First-principles data

Crystal & Symmetry & Method & Unit cell volume [Å³] & Number of formula units Z & Volume per atom [Å³] \\
\hline
La₂SiO₄Te & Pbcm & r²SCAN & 540.2 & 4 & 16.88 \\